Calculated properties

[PBE] orthorhombic zirconium diphosphide (space group Pnma): unit cell volume = 201.6 Å³, number of atoms in the cell = 12
[LDA] cubic dicesium telluride (space group Fm-3m): volume of the conventional unit cell = 635.7 Å³, number of formula units Z = 4, volume per atom = 52.98 Å³
[PBE] cubic PtCuIn (space group F-43m): cell volume V (12 atoms) = 219.5 Å³
[PET-MAD-S 1.6+D3(BJ) (machine-learned potential)] YSc2AlN4 (space group P2/m): unit cell volume = 91.35 Å³, number of formula units Z = 1
[rSCAN] tetragonal niobium dioxide fluoride (space group P4/mmm): conventional cell volume (Z = 1) = 60.47 Å³
[HSE06] trigonal LaAgCdAs2 (space group P3m1): cell volume V (5 atoms) = 121.6 Å³, volume per atom = 24.33 Å³
[HSE06] layered Li2MnO3 (space group C2/m): volume of the conventional unit cell (24 atoms) = 195.8 Å³
[PBEsol] wurtzite zinc monosulfide: volume of the conventional unit cell = 76.67 Å³, number of formula units Z = 2, volume per atom = 19.17 Å³
[r2SCAN] monoclinic SnGeSi2O8 (space group P2/m): unit cell volume = 110.4 Å³, number of formula units Z = 1, volume per atom = 9.201 Å³
[r2SCAN] tetragonal Ca4SbPO (space group I4mm): unit-cell volume = 334.0 Å³, number of atoms in the cell = 14
[PBEsol] Sc4Ta3NbO16 (space group C2): unit cell volume = 556.2 Å³, number of formula units Z = 2
[r2SCAN] orthorhombic In2P3N7 (space group Cmc2_1): unit cell volume (48 atoms) = 616.3 Å³
[HSE06] orthorhombic Zr2MoWGe4Si4 (space group C222): conventional cell volume = 377.3 Å³, number of atoms in the cell = 24, volume per atom = 15.72 Å³
[BEEF-vdW] rhombohedral LuFe2O4 (space group R-3m): volume of the unit cell (hexagonal axes, 21 atoms) = 263.1 Å³, volume per atom = 12.53 Å³
[HSE06+D3] rhombohedral perovskite cesium tribromogermanate: unit cell volume (hexagonal axes, 15 atoms) = 520.1 Å³, volume per atom = 34.67 Å³
[optB88-vdW] rhombohedral Pb2CdSnTe4 (space group R3m): unit cell volume (hexagonal axes) = 818.4 Å³, number of formula units Z = 3
[r2SCAN+rVV10] hexagonal NaMo3Se3 (space group P6_3/mmc): unit-cell volume = 314.0 Å³, number of atoms in the cell = 14, volume per atom = 22.43 Å³
[r2SCAN] monoclinic barium lutetium tantalate (space group P2_1/c): volume of the conventional unit cell = 297.6 Å³, number of atoms in the cell = 20
[LDA] tetragonal CaMgSb (space group I4/mmm): unit cell volume = 303.2 Å³, number of formula units Z = 4
[PBE+U] orthorhombic Eu2RhHg2Ge5 (space group Ibam): unit-cell volume (40 atoms) = 911.2 Å³
[PBEsol] In2SnO (space group P63/mmc): volume of the unit cell = 160.9 Å³, number of atoms in the cell = 8
[PBEsol] α-elemental tantalum: unit cell volume (2 atoms) = 35.22 Å³, volume per atom = 17.61 Å³
[r2SCAN] tetragonal Cr3Ru2Ge2 (space group P4/mmm): unit cell volume (7 atoms) = 100.5 Å³
[r2SCAN+rVV10] MgWO4 (space group P21212): unit cell volume (Z = 2) = 130.0 Å³